{"compound": "LiFe2IO6", "space_group": "R3", "method": "CAM-B3LYP", "net magnetic moment μ [Bohr magnetons per atom]": 0.0}
{"compound": "Sr2CuZn2", "space_group": "Cmcm", "method": "r2SCAN+rVV10", "net magnetic moment μ [Bohr magnetons per atom]": 0.0}
{"compound": "CoRu3", "space_group": "P-6m2, hexagonal", "method": "r²SCAN", "net magnetic moment μ [Bohr magnetons per atom]": 0.4}
{"compound": "K2MnCl5Br", "space_group": "I4mm", "method": "optB88-vdW", "net magnetic moment μ [Bohr magnetons per atom]": 0.3}
{"compound": "MnGa4", "space_group": "Im-3m, cubic", "system": "+3% shear strain between [110] and [001]", "method": "HISS", "remark": "not the ground state", "net magnetic moment μ [Bohr magnetons per atom]": 0.5}
{"compound": "Ba3Cu2Al2F16", "space_group": "P21, monoclinic", "method": "r²SCAN", "net magnetic moment μ [Bohr magnetons per atom]": 0.0}
{"compound": "copper(II) metavanadate", "space_group": "P-1, triclinic", "method": "r²SCAN", "net magnetic moment μ [Bohr magnetons per atom]": 0.1}
{"compound": "Na2YNpSe4", "space_group": "P2/m", "method": "r2SCAN+rVV10", "net magnetic moment μ [Bohr magnetons per atom]": 0.0}
{"compound": "NaRh4Ge6", "space_group": "I-42m", "method": "r²SCAN", "net magnetic moment μ [Bohr magnetons per atom]": 0.0}
{"compound": "1T-Li2NiO2", "method": "r²SCAN", "net magnetic moment μ [Bohr magnetons per atom]": 0.0}
{"compound": "CoRh3Ga4", "space_group": "P4/mmm, tetragonal", "method": "r²SCAN", "net magnetic moment μ [Bohr magnetons per atom]": 0.1}
{"compound": "Ti4C3", "space_group": "C2/m", "method": "PBEsol", "net magnetic moment μ [Bohr magnetons per atom]": 0.0}
{"compound": "Na2Li3Fe5O10", "space_group": "Pna21, orthorhombic", "method": "r2SCAN+U+rVV10", "net magnetic moment μ [Bohr magnetons per atom]": 0.0}
{"compound": "MnFe2Pt2Ni5", "space_group": "P4/mmm, tetragonal", "system": "+1% uniaxial strain along [100]", "method": "r²SCAN", "net magnetic moment μ [Bohr magnetons per atom]": 1.3}
{"compound": "Mn2TiO6", "space_group": "C2/m, monoclinic", "method": "r²SCAN", "net magnetic moment μ [Bohr magnetons per atom]": 0.0}
{"compound": "Ac3CuAl2O9", "space_group": "P-3m1", "method": "r²SCAN", "net magnetic moment μ [Bohr magnetons per atom]": 0.0}